DFT results

1. hematite (Fe2O3): revPBE+D3 μ_spin(Fe) 3.35 μ_B; vs measured: ordered moment 5 μB (α, corundum, for Fe, approximate, neutron diffraction)